Computed values

In the lab, BN (zinc blende (c-BN), F-43m) shows a density of 3.47 g/cm³. According to vdW-DF-cx, BN (R3m) has a density of 3.47 g/cm³ and an energy above competing phases of 14 meV/atom. According to DFT-r2SCAN, gamma-Li3VO4 has a density of 2.63 g/cm³, an energy above competing phases of 5 meV/atom and a cohesive energy of 5.14 eV/atom.